DFT results

According to vdW-DF2, inverse spinel NiFe2O4 in Imma has a magnetic moment of 1.96 μB per formula unit.
According to DFT-PBEsol, CoPt2Ni in I-4m2 (remark: another spin order may be lower) has a magnetic moment of 3.20 μB per formula unit.
At the HSEsol level, Mn2BiSe in C2/m (remark: another spin order may be lower) shows a total magnetic moment of 9.17 μB per formula unit.
According to hybrid DFT (HSE06), FeCSe3 in R-3c (remark: another spin order may be lower) has a M_tot per f.u. of 1.97 μB.
According to r2SCAN+rVV10, BaSnAs2 in I-42d has a total spin moment of 0.00 μB per formula unit.
At the r2SCAN+rVV10 level, BiAlO4 in Cmmm shows a magnetic moment of 0.00 μB/formula unit.
According to r2SCAN+U+rVV10, NaCdVCl6 in P-31c has a total magnetic moment of 0.00 μB/formula unit.
At the DFT-PBE level, CeZr3 in Pm-3m shows a net magnetic moment of 0.00 μB per formula unit.
According to DFT (r2SCAN), NaAuGa in P-62m has a magnetic moment of 0.00 μB/formula unit.
According to DFT (r2SCAN), Ag7Ga8MoTe4S12 in P1 has a magnetic moment per formula unit of 0.00 μB.
According to HSEsol, HgIn4Te3 in P-43m has a total spin moment of 0.00 μB/formula unit.
At the DFT (r2SCAN) level, CsZr4N5 in R-3m shows a total spin moment of 0.00 μB per formula unit.
At the r2SCAN+rVV10 level, Ga11AlO18 in Cm shows a total magnetic moment per formula unit of 0.00 μB.
At the DFT (r2SCAN) level, GdFeC2 in Amm2 (remark: the magnetic order is undecided) shows a total spin moment per formula unit of 0.00 μB.
According to r2SCAN+rVV10, BaMgTiTe4 in I-4 has a total spin moment of 0.00 μB per formula unit.
According to PBEsol0, Cu2CoSnS4 in Fmm2 has a magnetic moment of 0.00 μB/formula unit.
According to r2SCAN+U, Ba2LaCu2CoO7 in Pmmm has a total spin moment of 0.00 μB/formula unit.
According to optB86b-vdW, Si2Te in Cmcm has a net moment of 0.00 μB/formula unit.
According to DFT (r2SCAN), NiRhPt2 in P4/mmm has a total spin moment of 1.89 μB per formula unit.
At the r2SCAN+U level, Rb2MnVF6 in P-6m2 shows a net magnetic moment of 0.00 μB/formula unit.
According to r2SCAN+rVV10, C8H10Cu2F4N4O2 in P21/c has a total magnetic moment per formula unit of 0.00 μB.
At the DFT-PBEsol level, Pb2CoZnSe4 in P4/mmm (remark: doubtful; another spin order may be lower) shows a magnetic moment of 1.52 μB/formula unit.
At the hybrid DFT (HSE06) level, BiScO4 in P21212 shows a total magnetic moment of 0.00 μB/formula unit.
According to r2SCAN+rVV10, Mg2O(CN2) in P63/mmc has a M_tot per f.u. of 0.00 μB.
According to DFT (r2SCAN), MnZnGe in I4/mmm has a total spin moment of 0.00 μB/formula unit.
At the r2SCAN+U level, MgCd2FeSn2O8 in P2221 shows a total magnetic moment of 0.00 μB per formula unit.
At the DFT (r2SCAN) level, Ti3SnB4 in R-3m shows a magnetic moment per formula unit of 0.00 μB.
At the HSEsol level, NaLiAl2Se4 in Amm2 shows a net moment per formula unit of 0.00 μB.
At the r2SCAN+rVV10 level, K4AgBr6 in P4/mnc shows a total magnetic moment per formula unit of 0.00 μB.
According to DFT (r2SCAN), Ca6NiAl2 in Immm has a magnetic moment of 0.38 μB/formula unit.
According to DFT-PBEsol, Pt3ZnGa8 in Pm-3m has a total magnetic moment of 0.00 μB per formula unit.
At the hybrid DFT (HSE06) level, Co5SnAs2 in Immm (remark: another spin order may be lower) shows a total magnetic moment of 8.12 μB per formula unit.